## TiBr4 (Pa-3)
B3LYP results
remark: it relaxed far from the starting structure
unit cell volume: 7054 Å³
number of atoms in the cell: 40

## STe6Zn7 (#119)
Stillinger-Weber (force field) results
volume of the unit cell (28 atoms): 757.4 Å³

## Nb5S2 (#139)
rev-vdW-DF2 results
unit cell volume (Z = 2): 237.9 Å³
volume per atom: 16.99 Å³

## Ag4Cd2PbSnTe8 (#38)
DFT (PBEsol) results
cell volume V (Z = 2): 1063 Å³

## PtTi8 (#139)
DFT (r2SCAN) results
cell volume V (Z = 2): 298.5 Å³

## Dy2Li2O9P2 (#121)
DFT (r2SCAN) results
volume of the unit cell (30 atoms): 347.1 Å³

## AgCs2I6Y (#225)
revTPSS results
unit cell volume: 1755 Å³
number of atoms in the cell: 40

## ordered Ga0.5Al0.5N (#156)
PBE+D3 results
unit cell volume: 44.41 Å³
number of atoms in the cell: 4
volume per atom: 11.10 Å³

## NaCl-type CsH
DFT (PBE) results
volume of the unit cell: 266.4 Å³
number of formula units Z: 4

## Ir3Be2Si (P-3m1)
DFT (r2SCAN) results
unit-cell volume: 68.94 Å³
number of formula units Z: 1

## ScAlCl6 (R3)
DFT (LDA) results
cell volume V (hexagonal axes, Z = 3): 533.4 Å³

## ordered WS0.75SeTe0.25 (#8)
GFN1-xTB (tight binding) results
remark: doubtful: it relaxed to a cell whose proportions differ from the given one's by over 8%
unit-cell volume: 435.9 Å³
number of atoms in the cell: 24

## HfO6SiZr (#156)
CHGNet 0.3.0 (machine-learned potential) results
cell volume: 91.57 Å³
number of atoms in the cell: 9

## Al3AuSc2 (#25)
MACE-MPA-0 (machine-learned potential) results
cell volume V (6 atoms): 111.7 Å³

## LaHf3 (P-6m2)
DFT (PBEsol) results
volume of the unit cell (4 atoms): 95.52 Å³

## ordered Sn0.5Ge0.5 (#166)
DFT (PBE) results
unit-cell volume (hexagonal axes, 12 atoms): 359.0 Å³

## orthorhombic bixbyite Mn2O3
r²SCAN0 results
cell volume V (80 atoms): 823.2 Å³

## AlIn2Sb3 (#119)
PET-OMat-S (machine-learned potential) results
unit-cell volume: 411.4 Å³
number of formula units Z: 2

## KTaO3 (P4mm)
DFT (r2SCAN) results
conventional cell volume (Z = 1): 63.53 Å³

## Cr2ZrSe4 (C2/m)
DFT (r2SCAN) results
unit cell volume (14 atoms): 301.8 Å³

## HfO6RuZn (#182)
DFT (r2SCAN) results
unit cell volume (18 atoms): 202.9 Å³

## Al3LaPt (#107)
DFT (r2SCAN) results
conventional cell volume (Z = 2): 204.0 Å³

## zircon-type LuO4V
DFT (PBEsol) results
volume of the unit cell (24 atoms): 304.7 Å³

## Ga2MgO2 (#11)
DFT (r2SCAN) results
unit cell volume: 532.8 Å³
number of atoms in the cell: 40

## MnAu2 (I4/mmm)
DFT (r2SCAN) results
conventional cell volume (Z = 2): 100.4 Å³
volume per atom: 16.74 Å³

## defect chalcopyrite CdIn2Te4 (#82)
HSE06+D3 results
unit cell volume: 469.1 Å³
number of atoms in the cell: 14

## AsBaPd (#187)
DFT (r2SCAN) results
unit-cell volume (Z = 1): 78.63 Å³
volume per atom: 26.21 Å³

## Sc4Ru7Ge6 (Im-3m)
DFT (r2SCAN) results
volume of the unit cell: 533.5 Å³
number of formula units Z: 2
volume per atom: 15.69 Å³

## B2C2Cd3Ge3 (#187)
PET-OMAD-S (machine-learned potential) results
unit cell volume: 152.5 Å³
number of atoms in the cell: 10
volume per atom: 15.25 Å³

## BeCd3S2Se2 (#160)
OFR2 results
unit cell volume (hexagonal axes, Z = 3): 568.5 Å³
volume per atom: 23.69 Å³

## RbBiIn2I6 (R3)
MACE-MPA-0 (machine-learned potential) results
unit-cell volume (hexagonal axes): 1537 Å³
number of atoms in the cell: 30

## Mg2RhPt5 (Pbam)
DFT (r2SCAN) results
unit cell volume: 240.2 Å³
number of formula units Z: 2